[MACE-MPA-0 (machine-learned potential)] RuAg7 (space group I4/mmm): cell volume V (Z = 2) = 278.3 Å³
[r2SCAN+D3(BJ)] Sb2Se2Te (space group R-3m): cell volume V (hexagonal axes, 15 atoms) = 431.0 Å³, volume per atom = 28.73 Å³
[r2SCAN+SOC] Hf3ScAg4 (space group I4mm): cell volume V = 310.2 Å³, number of atoms in the cell = 16
[vdW-DF2] CaIrNiSi2 (space group I-4m2): cell volume V (10 atoms) = 174.1 Å³
[GGA-PBE] CrS2 (space group Pnnm): cell volume V (Z = 2) = 96.78 Å³
[r²SCAN] CuGaW2O6 (space group R3): cell volume V (hexagonal axes, Z = 3) = 313.1 Å³, volume per atom = 10.44 Å³
[GGA-PBE] Cd2ZnTe3 (space group I-4m2): cell volume V = 407.1 Å³, number of atoms in the cell = 12
[r²SCAN] Sc2Ti2Sn2N (space group I4/mmm): cell volume V = 258.6 Å³, number of formula units Z = 2
[r2SCAN+rVV10] FeScGeSe5 (space group R3m): cell volume V (hexagonal axes) = 527.0 Å³, number of atoms in the cell = 24, volume per atom = 21.96 Å³
[r2SCAN+D3(BJ)] ZnCdN4F4 (space group C2/m): cell volume V = 296.9 Å³, number of atoms in the cell = 20, volume per atom = 14.85 Å³
[DFT-LDA] α-Sn (space group Fd-3m): cell volume V (8 atoms) = 274.4 Å³
[PET-OMat-S (machine-learned potential)] Zr4Cu4SiGe3As4 (space group I-42m): cell volume V = 533.3 Å³, number of formula units Z = 2